Calculated properties

| compound | space group | theory | remark | result |
|---|---|---|---|---|
| Fe3 Ni6 Zn1 | P21/m | DFT-r2SCAN | - | unit cell volume 222.8 Å³; number of atoms in the cell 20 |
| Ag4 In4 Se7 Te1 | P1 | DFT-PBEsol | - | unit cell volume 449.8 Å³; number of formula units Z 1; volume per atom 28.11 Å³ |
| O1 Sn1 Sr1 | P3m1 | DFT-r2SCAN | - | cell volume V (12 atoms) 254.6 Å³ |
| Al2 As3 In2 Sb1 | Fmm2 | DFT-PBEsol | - | cell volume V 860.5 Å³; number of formula units Z 4 |
| Hf2VTiO8 | C222 | PET-OMat-S (machine-learned potential) | - | cell volume 309.6 Å³; number of atoms in the cell 24 |
| Al1 Ge1 H1 Sr1 | P3m1 | DFT-PBE | - | volume of the conventional unit cell (4 atoms) 79.23 Å³ |
| Ge1 O2 | I41/amd | DFT (LDA) | - | unit cell volume 126.5 Å³; number of atoms in the cell 12 |
| O2 Sb1 Ti3 | P-3m1 | HISS | - | volume of the conventional unit cell 75.14 Å³; number of formula units Z 1 |
| Ag2 O3 | Fdd2 | DFT-r2SCAN | - | conventional cell volume (Z = 8) 500.4 Å³ |
| Ni1 P2 Se6 Si1 | C2 | rev-vdW-DF2 | - | cell volume V 440.4 Å³; number of atoms in the cell 20 |
| Au2 Ba3 | R-3 | DFT-PBEsol | - | unit cell volume (hexagonal axes) 1613 Å³; number of formula units Z 9; volume per atom 35.85 Å³ |
| Li1 Sb1 Se2 | Cm | r²SCAN+rVV10 | - | volume of the unit cell (Z = 2) 190.6 Å³ |
| Sc3AuN | R-3c | DFT-r2SCAN | - | volume of the conventional unit cell (hexagonal axes, 30 atoms) 504.9 Å³ |
| Ga2 Ge1 O5 | R-3m | DFT-r2SCAN | - | volume of the unit cell (hexagonal axes) 295.9 Å³; number of formula units Z 3; volume per atom 12.33 Å³ |
| B1 C1 Co2 Nb1 W1 | Pmc21 | DFT-PBEsol | - | cell volume V (12 atoms) 120.5 Å³ |
| Rb2InCrCl6 | Fm-3m | r²SCAN+U+rVV10 | - | volume of the unit cell (Z = 4) 1128 Å³ |
| As3 Ga2 In1 | P63mc | DFT-r2SCAN | - | cell volume V (12 atoms) 295.6 Å³; volume per atom 24.63 Å³ |
| Ag2 Ba1 Ca1 F2 Te2 | P4mm | PET-MAD-S 1.6 (machine-learned potential) | - | volume of the conventional unit cell 184.2 Å³; number of formula units Z 1 |
| Fe2 Li1 Na1 O12 Si4 | C2 | r²SCAN+U | - | conventional cell volume 425.2 Å³; number of formula units Z 2 |
| Mg2 Se3 Te1 Zn2 | P3m1 | DFT-PBE | - | cell volume V 214.9 Å³; number of formula units Z 1 |
| In3 Pd2 | P-3m1 | DFT-PBEsol | - | volume of the conventional unit cell 98.07 Å³; number of atoms in the cell 5 |
| Ge1 Si1 W1 | Cmmm | PET-MAD-S 1.6 (machine-learned potential) | - | cell volume (12 atoms) 170.4 Å³ |
| Cd1 Y2 Zn2 | P4/mbm | DFT-r2SCAN | - | volume of the unit cell (10 atoms) 226.2 Å³; volume per atom 22.62 Å³ |
| LaTeF | P4/nmm | PET-OMAD-S (machine-learned potential) | - | unit cell volume 139.0 Å³; number of atoms in the cell 6; volume per atom 23.16 Å³ |
| Ga4Al2SbPAs4 | C2 | DFT-PBEsol | - | unit cell volume 557.1 Å³; number of formula units Z 2 |
| Fe4 Pd3 Pt2 | Imm2 | DFT-PBEsol | - | unit cell volume 242.7 Å³; number of formula units Z 2; volume per atom 13.48 Å³ |
| Ag1 Co2 F8 Ni1 | Cmmm | r²SCAN+rVV10 | not the ground state | unit cell volume (Z = 2) 289.4 Å³ |
| Nb5 Ta4 | P-3m1 | DFT-r2SCAN | - | volume of the unit cell 162.1 Å³; number of formula units Z 1 |
| HfIrSn | F-43m | vdW-DF3-opt1 | - | unit-cell volume (Z = 4) 250.8 Å³ |
| Be12 Zr1 | I4/mmm | DFT-PBEsol | - | volume of the unit cell 234.6 Å³; number of formula units Z 2 |
| Ir1 Mg1 Ru1 Ta1 | F-43m | DFT (LDA) | - | cell volume 235.8 Å³; number of formula units Z 4 |
| Cu2 Pb1 Sb2 Sr1 | P-3m1 | DFT-r2SCAN | - | conventional cell volume 152.8 Å³; number of atoms in the cell 6 |